Simulation summary

formula & space group & functional & unit cell volume (16 atoms) [Å³] & volume per atom [Å³] \\
\hline
Rb$_{2}$BaSnTe$_{4}$ & I$\bar{4}$2m & r2SCAN+rVV10 & 625.6 & 39.10 \\